{"formula": "langasite-type Sr3Al3TaSi2O14", "xc": "hybrid DFT (HSE06)", "net moment [μB/atom]": 0.00}
{"formula": "LiNiPO4", "sg": "Cmcm", "xc": "r2SCAN+U", "net moment [μB/atom]": 0.00}
{"formula": "C14H16N2NiO6", "sg": "P2_1/c", "xc": "r2SCAN+rVV10", "net moment [μB/atom]": 0.05}
{"formula": "Na2BaHg2O4", "sg": "P4/nbm", "xc": "DFT (r2SCAN)", "net moment [μB/atom]": 0.00}
{"formula": "VIr2Te3Se3", "sg": "Cm", "xc": "hybrid DFT (HSE06)", "net moment [μB/atom]": 0.20}
{"formula": "B2 TiCo", "sg": "Pm-3m", "xc": "LAK", "net moment [μB/atom]": 0.46}
{"formula": "Ni6GaGe", "sg": "Fm-3m", "xc": "DFT (r2SCAN)", "net moment [μB/atom]": 0.16}
{"formula": "Cd2MnTe3", "sg": "Imm2", "xc": "r2SCAN+rVV10", "net moment [μB/atom]": 0.00}
{"formula": "VRuAs", "sg": "P-62m", "xc": "DFT (r2SCAN)", "net moment [μB/atom]": 0.00}
{"formula": "Lu2RuB6", "sg": "Pbam", "xc": "DFT (r2SCAN)", "net moment [μB/atom]": 0.00}
{"formula": "NiCu", "sg": "Pm-3m", "xc": "revTPSS", "net moment [μB/atom]": 0.10}
{"formula": "DyAgO2", "sg": "R-3m", "xc": "DFT (r2SCAN)", "remark": "4f moments left out", "net moment [μB/atom]": 0.00}
{"formula": "CoNiZn2", "sg": "P4/mmm", "xc": "DFT (r2SCAN)", "net moment [μB/atom]": 0.00}
{"formula": "Sc3TiO", "sg": "Pm-3m", "case": "on the lattice of Sc3SnO", "xc": "DFT (PBEsol)", "net moment [μB/atom]": 0.38}
{"formula": "Pt2Co3", "sg": "R-3m", "xc": "DFT (PBEsol)", "net moment [μB/atom]": 1.18}
{"formula": "V4GaPN2", "sg": "P-6m2", "xc": "DFT (r2SCAN)", "net moment [μB/atom]": 0.00}
{"formula": "Zn3Ti2N4", "sg": "I4/mmm", "xc": "DFT (r2SCAN)", "net moment [μB/atom]": 0.00}
{"formula": "Ir4Fe", "sg": "R-3m", "xc": "PBEsol+SOC", "net moment [μB/atom]": 0.51}
{"formula": "Fr2MoOBr5", "sg": "I4mm", "case": "on the lattice of Fr2MoOCl5", "xc": "TPSS", "net moment [μB/atom]": 0.11}
{"formula": "V15Mn", "sg": "Cmmm", "xc": "DFT (r2SCAN)", "net moment [μB/atom]": 0.08}
{"formula": "Sr3Rh2O9", "sg": "R-3c", "xc": "DFT (r2SCAN)", "net moment [μB/atom]": 0.00}
{"formula": "ordered InTe0.5Se0.5", "sg": "R3m", "xc": "r2SCAN+rVV10", "net moment [μB/atom]": 0.00}
{"formula": "TaCoNi2", "case": "(100)-oriented film, about 7 Å thick, with Mn for the outermost Co", "xc": "DFT (PBEsol)", "net moment [μB/atom]": 0.52}
{"formula": "VMo3S2Se6", "sg": "P3m1", "xc": "vdW-DF-cx+SOC", "net moment [μB/atom]": 0.07}